First-principles data

C15 LaNi<sub>2</sub> in Fd-3m was studied in r²SCAN, where its elastic constant C<sub>11</sub> equals 145 GPa, its elastic constant C<sub>12</sub> equals 92.8 GPa and its elastic constant C<sub>44</sub> equals 33.5 GPa.
monoclinic Mn<sub>2</sub>FeSbO<sub>6</sub> in P2<sub>1</sub>/c was studied in r2SCAN+U, where its elastic constant C<sub>11</sub> equals 297 GPa, its elastic constant C<sub>12</sub> equals 141 GPa, its elastic constant C<sub>13</sub> equals 116 GPa, its elastic constant C<sub>22</sub> equals 342 GPa, its elastic constant C<sub>23</sub> equals 126 GPa and its elastic constant C<sub>33</sub> equals 282 GPa.
Within r2SCAN+rVV10, trigonal CuScTe<sub>2</sub> in P3m1 is found to have an elastic constant C<sub>11</sub> of 104 GPa, an elastic constant C<sub>12</sub> of 46.2 GPa, an elastic constant C<sub>13</sub> of 41.2 GPa, an elastic constant C<sub>33</sub> of 97.8 GPa, an elastic constant C<sub>44</sub> of 24.0 GPa and an elastic constant C<sub>14</sub> of 6.8 GPa.
rhombohedral SrSnTe<sub>2</sub> in R-3m was studied in r2SCAN+rVV10, where its elastic constant C<sub>11</sub> equals 69.1 GPa, its elastic constant C<sub>12</sub> equals 18.5 GPa, its elastic constant C<sub>13</sub> equals 31.7 GPa, its elastic constant C<sub>33</sub> equals 63.4 GPa, its elastic constant C<sub>44</sub> equals 37.6 GPa and its elastic constant C<sub>14</sub> equals 16.5 GPa.
Within r2SCAN+U, monoclinic MnNb<sub>3</sub>O<sub>8</sub> in Cm is found to have an elastic constant C<sub>11</sub> of 252 GPa, an elastic constant C<sub>12</sub> of 136 GPa, an elastic constant C<sub>13</sub> of 110 GPa, an elastic constant C<sub>22</sub> of 304 GPa, an elastic constant C<sub>23</sub> of 81.3 GPa and an elastic constant C<sub>33</sub> of 277 GPa.
Within r²SCAN, orthorhombic MoRh<sub>2</sub>Pt in Ama2 is found to have an elastic constant C<sub>11</sub> of 485 GPa, an elastic constant C<sub>12</sub> of 208 GPa, an elastic constant C<sub>13</sub> of 213 GPa, an elastic constant C<sub>22</sub> of 465 GPa, an elastic constant C<sub>23</sub> of 193 GPa and an elastic constant C<sub>33</sub> of 460 GPa.
Within r2SCAN+U, V2P2O7 in C2/m is found to have an elastic constant C<sub>11</sub> of 271 GPa, an elastic constant C<sub>12</sub> of 65.0 GPa, an elastic constant C<sub>13</sub> of 98.7 GPa, an elastic constant C<sub>22</sub> of 193 GPa, an elastic constant C<sub>23</sub> of 125 GPa and an elastic constant C<sub>33</sub> of 196 GPa.
Zr4Ru5Al in P4/mmm was studied in r²SCAN, where its elastic constant C<sub>11</sub> equals 362 GPa, its elastic constant C<sub>12</sub> equals 107 GPa, its elastic constant C<sub>13</sub> equals 109 GPa, its elastic constant C<sub>33</sub> equals 383 GPa, its elastic constant C<sub>44</sub> equals 69.8 GPa and its elastic constant C<sub>66</sub> equals 80.9 GPa.
Within r²SCAN, rhombohedral Sc<sub>2</sub>Zn<sub>16</sub>Ge in R3m is found to have an elastic constant C<sub>11</sub> of 159 GPa, an elastic constant C<sub>12</sub> of 61.2 GPa, an elastic constant C<sub>13</sub> of 55.9 GPa, an elastic constant C<sub>33</sub> of 195 GPa, an elastic constant C<sub>44</sub> of 63.9 GPa and an elastic constant C<sub>14</sub> of 0.6 GPa.
Within r²SCAN, monoclinic Ca<sub>2</sub>CuWO<sub>6</sub> in P2<sub>1</sub>/c (remark: elastically unstable) is found to have an elastic constant C<sub>11</sub> of 218 GPa, an elastic constant C<sub>12</sub> of 100 GPa, an elastic constant C<sub>13</sub> of 96.7 GPa, an elastic constant C<sub>22</sub> of 213 GPa, an elastic constant C<sub>23</sub> of 109 GPa and an elastic constant C<sub>33</sub> of 317 GPa.
Within r²SCAN, Cr3Rh7 in C2/m is found to have an elastic constant C<sub>11</sub> of 413 GPa, an elastic constant C<sub>12</sub> of 158 GPa, an elastic constant C<sub>13</sub> of 94.9 GPa, an elastic constant C<sub>22</sub> of 352 GPa, an elastic constant C<sub>23</sub> of 160 GPa and an elastic constant C<sub>33</sub> of 423 GPa.
tetragonal TaCu<sub>2</sub>Zn<sub>3</sub> in P4/mmm was studied in r²SCAN, where its elastic constant C<sub>11</sub> equals 219 GPa, its elastic constant C<sub>12</sub> equals 112 GPa, its elastic constant C<sub>13</sub> equals 129 GPa, its elastic constant C<sub>33</sub> equals 171 GPa, its elastic constant C<sub>44</sub> equals 113 GPa and its elastic constant C<sub>66</sub> equals 68.8 GPa.